Simulation summary

Compound & Space group & System & Theory & Remark & Result & measured \\
\hline
CaCuSF & P4/nmm & Nd on Ca's site & r²SCAN with HSE06 band edges & further charges may be stable & unpaired electrons outside 4f shells (charge +1) 0.00; unpaired electrons outside 4f shells (charge 0) 1 & - \\
TiV3O8 & P1 & - & r²SCAN+U and HSE06 & signs depend on the cell's orientation & piezoelectric stress coefficient (e31) 0.08 C/m²; piezoelectric stress coefficient (e32) 0.20 C/m²; piezoelectric stress coefficient (e33) 0.32 C/m²; piezoelectric stress coefficient (e34) 0.01 C/m²; piezoelectric stress coefficient (e35) 0.09 C/m²; piezoelectric stress coefficient (e36) 0.07 C/m² & - \\
WRh2Al & P4/mmm & -1% biaxial strain in the (100) plane & SCAN & - & density of states within about 0.2 eV of the Fermi level 0.237 states/eV per atom; mean Fermi velocity 7.520 10⁵ m/s; mean in-plane stress, positive in tension -6.115 GPa & - \\
NaCaBe2(BO3)2F & Cc & - & DFT (r2SCAN) & signs depend on the cell's orientation & piezoelectric strain coefficient (d11) -0.8 pC/N; piezoelectric strain coefficient (d12) 0.4 pC/N; piezoelectric strain coefficient (d13) 0.2 pC/N; piezoelectric strain coefficient (d15) -6.8 pC/N; piezoelectric strain coefficient (d24) 6.3 pC/N; piezoelectric strain coefficient (d26) -1.0 pC/N & - \\
marcasite iron ditelluride & - & - & vdW-DF-cx & - & spin moment of Fe 0.00 μB & - \\
Rb2ScSi4O10F & I4/m & - & DFT (r2SCAN) & - & electron density of states mass 0.51 m_e; effective density of conduction states at 300 K 9.2e+18 per cm³; distance to the next conduction band 0.26 eV; hole mass 4.2 m_e; hole density of states mass 5.5 m_e; effective density of valence states at 300 K 3.2e+20 per cm³ & - \\
R-3m NaScO2(0001) on Fd-3m Ge(110), fit 2 & - & - & r²SCAN+rVV10 with HSE06 band edges & - & valence offset (film less substrate) -1.01 eV; conduction offset (film less substrate) 4.11 eV & - \\
TlCuScCl6 & C2 & - & r²SCAN+U+rVV10 & - & nearest neighbours (Cu–Cl) 2.29 Å; nearest neighbours (Sc–Cl) 2.41 Å; nearest neighbours (Tl–Cl) 3.12 Å & - \\
Ag3InGa2Se6 & I-4 & (103) surface, ending in 3 Se over In2Ga, from the bulk band edges & r²SCAN+rVV10 & - & surface electron affinity 5.0 eV & - \\
Sr3BSbO3 & P63/mmc & tin-for-antimony substitution (Sn(Sb)), 1 in 6 & r²SCAN+D3(BJ) & doubtful: it includes the strain energy of another functional's geometry & substitution energy 2.3 eV & - \\
CdTiO3 (cadmium titanium oxide) & Pnma & - & r²SCAN+U & - & density 6.28 g/cm³; energy above competing phases 27 meV/atom & density = 6.5 g/cm³ (orthorhombic, 298 K) \\
Mg3Zn2S3Se2 & R3m & - & hybrid DFT (HSE06) & - & mean electron effective mass 0.19 electron masses & - \\
Ca3SiH2 & Cmcm & - & hybrid DFT (HSE06) & - & calculated band gap 0.8 eV & - \\
La3Pd2Sb4 & C2/m & - & r²SCAN+rVV10 & - & electrons per atom (filled shells, La 5d) 2.1; band centre from the Fermi level (filled shells, La 5d) -2.55 eV; electrons per atom (filled shells, La 4f) 0.2; band centre from the Fermi level (filled shells, La 4f) -1.66 eV; electrons per atom (filled shells, Pd 4d) 9.3; band centre from the Fermi level (filled shells, Pd 4d) -3.36 eV & - \\
Sr2Rh4ZnGe3 & P-4m2 & - & DFT (r2SCAN) & - & nearest neighbours (Rh–Ge) 2.48 Å; nearest neighbours (Rh–Zn) 2.51 Å; nearest neighbours (Sr–Rh) 3.26 Å & - \\
Cu2Al2TeS3 & C2 & hydrogen interstitial defect (H(i)) & hybrid DFT (HSE06) & further charges may be stable & transition level above valence band (+1/-1) 0.93 eV; transition level below conduction band (+1/-1) 1.45 eV & - \\
Sr2AgZn6Al & C2/m & - & DFT (r2SCAN) & - & unscreened plasma energy of free electrons 3.69 eV; least unscreened plasma energy over polarisations 2.66 eV; lowest plasmon 10.44 eV; plasmonic quality −ε1/ε2 at 633 nm 0.62; sunlight absorbed by an opaque piece 32 %; daylight through a 10 nm film 27 % & - \\
YPSe2S2 & P-1 & - & r²SCAN+rVV10 and r²SCAN & - & strongest infrared line 588 cm-1; strongest infrared line's intensity 443 km/mol; total infrared intensity 1615 km/mol; highest polar longitudinal frequency 611 cm-1 & - \\
TiV4Mn & C2/m & - & DFT (r2SCAN) & - & resistivity times mean free path along worst axis 14.3 ×10⁻¹⁶ Ω m² & - \\
GaAlF6 & R-3 & Ti on Al's site & hybrid DFT (HSE06) & - & transition level above valence band (+1/0) 5.12 eV; transition level below conduction band (+1/0) 3.80 eV; transition level above valence band (0/-1) 8.60 eV; transition level below conduction band (0/-1) 0.32 eV & - \\
Dy on ZnTe (110) & - & - & r²SCAN with HSE06 band edges & this method failed a lab check: a barrier's change between two contacts on one III–V crystal; this method failed a lab check: a barrier's change between two nitrides or other such compounds on Si or Ge; 4f levels left out & electron barrier 0.53 eV; hole barrier 1.43 eV & - \\
Ag5Au3 & I-4m2 & - & DFT (r2SCAN) & - & mean Bader charge (Ag) 0.16 e; mean Bader charge (Au) -0.27 e & - \\
CsBBr4 & Cmcm & - & r²SCAN+rVV10 & - & electron density of states mass 2.0 m_e; effective density of conduction states at 300 K 6.9e+19 per cm³; distance to the next conduction band 0.10 eV; hole mass 6.5 m_e; hole density of states mass 9.3 m_e; effective density of valence states at 300 K 7.2e+20 per cm³ & - \\
zeolite Li-ABW (LiAlSiO4·H2O) & - & - & DFT (r2SCAN) & - & isochoric specific heat at 298 K 1.01 J/(g K) & - \\